Simulation summary

lutetium niobium oxide LuNbO4 (I4_1/a), with the lattice vectors of LuBiO4 by DSH+SOC → computed smallest direct gap 6.751 eV
Ra2EuB2O6 (C2/m) by r²SCAN → states at the Fermi level 0.044 per eV per atom
SmPd2Ge2 (I4/mmm) by r²SCAN → phonon energy below which half of the resistivity at 77 K lies 9.0 meV
Nb-Mo-Pt compound Nb4Mo3Pt (Pmmm), (001) plane strained biaxially by +1.5% by MACE-MPA-0 (machine-learned potential) (remark: without LO-TO splitting) → highest zone-center phonon frequency 232 cm-1
ordered BaHf0.5Ti0.5O3 (P4mm) by r²SCAN → electrons per atom (filled shells, Ba 5p) 5.9, band centre from the valence band top (filled shells, Ba 5p) -10.48 eV, electrons per atom (filled shells, Hf 5d) 1.8, band centre from the valence band top (filled shells, Hf 5d) -2.99 eV, electrons per atom (filled shells, Ti 3d) 2.0, band centre from the valence band top (filled shells, Ti 3d) -2.88 eV
Ba-Zn compound Ba2Zn (I4/mmm), (101) face, terminated by half a layer of Zn, with Ba beneath by r2SCAN+rVV10 → tensile surface stress averaged over directions 0.2 N/m
Sc-Mg-Ir-Cu compound ScMgIrCu (F-43m) by r²SCAN → colour CIELAB (L*) 76, colour CIELAB (a*) 9, colour CIELAB (b*) 8, colour CIELAB (C*) 12
Mg-Pt-In compound Mg3Pt2In (Fd-3m) by r²SCAN → states at the Fermi level per eV per atom of its element (Pt 5d) 0.24, states at the Fermi level per eV per atom of its element (In 5s) 0.076, states at the Fermi level per eV per atom of its element (In 5p) 0.86
nickel indium gallium oxide NiInGaO4 (Imma) by r2SCAN+U → energy above hull 43 meV/atom, density 6.50 g/cm³
Ca2MgP2 (Cmc21) by r²SCAN → refractive indices for light polarised (along a) 2.677, refractive indices for light polarised (along b) 2.663, refractive indices for light polarised (along c) 2.664
F-43m ZnSe(100) on Pm-3m PbTiO3(100) by r2SCAN+rVV10 → work of separation 1.05 J/m², shortest distance across 1.94 Å, interface dipole 0.333 eV
Y-Mg-Ag compound Y3MgAg (Cmcm) by r²SCAN → electrons per atom (filled shells, Y 4d) 2.2, band centre from the Fermi level (filled shells, Y 4d) -1.20 eV, electrons per atom (filled shells, Ag 4d) 9.7, band centre from the Fermi level (filled shells, Ag 4d) -4.90 eV
scandium palladium oxide Sc3PdO (I4/mcm) by LDA (remark: doubtful: it includes the strain energy of another functional's geometry) → formation energy -1.79 eV/atom
sodium zinc phosphide Na4ZnP2 (R-3m) by r2SCAN+rVV10 shifted to the HSE06 gap → computed onset above band gap 0.68 eV, onset of direct absorption at 10 per μm 2.86 eV, direct absorption at 589 nm 0.34 per μm, efficiency of an ideal solar cell 0.5 μm thick by direct absorption 13.1 %
SrIrIn (Pnma) by r²SCAN → absorption of a small sphere in water (400 to 700 nm) 19 μm²/μm³, absorption of a small sphere in water (700 to 1350 nm) 5.3 μm²/μm³
Ba-Sr-In-Al compound Ba2Sr3InAl5 (P-6m2) by r²SCAN → interband ε2 (3 eV) 11, interband ε2 (5 eV) 4.4